DFT results

Crystal	Space group	Functional	Remark	Result
beta-quartz germanium(IV) oxide	-	DFT (PBE)	-	unit cell volume (9 atoms) 151.5 Å³
Mg2Cu	I4/mcm	r2SCAN meta-GGA	-	unit cell volume 213.4 Å³; number of atoms in the cell 12; volume per atom 17.78 Å³
Hf2N2S	Immm, no. 71	MACE-MPA-0+D3(BJ) (machine-learned potential)	-	unit cell volume (Z = 2) 164.1 Å³
FeCoCaF6	P42nm, no. 102	r2SCAN+U	-	unit cell volume (18 atoms) 237.1 Å³
ordered PbTi0.5Hf0.5O3	Amm2, no. 38	DFT (PBEsol)	doubtful	unit cell volume (20 atoms) 264.6 Å³
Ga5N2P2As	R3m	HSEsol	-	unit cell volume (hexagonal axes) 499.0 Å³; number of atoms in the cell 30
NiCdF5	P-1, no. 2	r2SCAN+U	-	unit cell volume (Z = 4) 355.6 Å³
Cu3Au-type Pt3V	-	PET-OMat-S (machine-learned potential)	-	unit cell volume (Z = 1) 60.10 Å³
PbMn3	P4mm, no. 99	HSE06 hybrid DFT	-	unit cell volume (Z = 1) 78.63 Å³
Zn4FeLu	F-43m, no. 216	PET-OMat-S (machine-learned potential)	-	unit cell volume 371.6 Å³; number of atoms in the cell 24
BiPdMg	F-43m, no. 216	r2SCAN meta-GGA	-	unit cell volume 269.8 Å³; number of formula units Z 4
Al2Pd4YLu	P-6m2, no. 187	r2SCAN meta-GGA	-	unit cell volume (Z = 1) 146.9 Å³
AlGaIn2O6	Cm, no. 8	SevenNet-l3i5+D3(BJ) (machine-learned potential)	-	unit cell volume 237.4 Å³; number of formula units Z 2
Ge2SbTe4	R-3m	rev-vdW-DF2	-	unit cell volume (hexagonal axes, Z = 3) 618.9 Å³; volume per atom 29.47 Å³
PbCsSe3	P-1, no. 2	PET-OMAD-S (machine-learned potential)	-	unit cell volume 359.0 Å³; number of formula units Z 2
Zn2InMg	Cmmm, no. 65	r2SCAN meta-GGA	-	unit cell volume 151.0 Å³; number of formula units Z 2
SiC (carborundum)	R-3m, no. 166	PET-MAD-S 1.6 (machine-learned potential)	-	unit cell volume (hexagonal axes, Z = 6) 129.6 Å³
Ti3CN2	Immm	MACE-MPA-0 (machine-learned potential)	-	unit cell volume 116.1 Å³; number of formula units Z 2; volume per atom 9.673 Å³
Sc6Se2TeS3	C2, no. 5	r2SCAN meta-GGA	-	unit cell volume (Z = 2) 479.5 Å³
BaK3SbTe	P-6m2, no. 187	r2SCAN meta-GGA	-	unit cell volume (Z = 1) 231.1 Å³; volume per atom 38.51 Å³
Sc2Sb2SeSTe4	Imm2, no. 44	DFT (PBE)	-	unit cell volume 574.8 Å³; number of formula units Z 2
Ga6P5As	P-4m2, no. 115	PET-MAD-S 1.6 (machine-learned potential)	-	unit cell volume (Z = 1) 247.5 Å³
Rb2Te (dirubidium telluride)	P63/mmc, no. 194	DFT-LDA	-	unit cell volume 229.2 Å³; number of atoms in the cell 6
ordered Sn0.5Si0.5Pb4	Cm, no. 8	DFT (PBE)	-	unit cell volume (20 atoms) 813.1 Å³
Ti2MnCo	P4/mmm	r2SCAN meta-GGA	-	unit cell volume 51.96 Å³; number of formula units Z 1
Ga2NP	Cm	DFT (PBEsol)	-	unit cell volume (Z = 4) 246.1 Å³
NbSc3O	Pm-3m, no. 221	optB88-vdW	-	unit cell volume 86.23 Å³; number of atoms in the cell 5
ordered K2W1.5Mo1.5O10	P21, no. 4	r2SCAN+U+rVV10	-	unit cell volume (60 atoms) 871.2 Å³
LiBaSi	P63/mmc, no. 194	DFT (PBEsol)	-	unit cell volume (Z = 2) 164.4 Å³; volume per atom 27.40 Å³
AlZn4LiSi6S6	Cmc21, no. 36	DFT (PBEsol)	-	unit cell volume (72 atoms) 1412 Å³
CrW2O9	Cmmm, no. 65	PET-OMAD-S (machine-learned potential)	-	unit cell volume 342.0 Å³; number of atoms in the cell 24
Mn2NaAsTe	P4mm, no. 99	r2SCAN meta-GGA	-	unit cell volume 133.5 Å³; number of atoms in the cell 5; volume per atom 26.69 Å³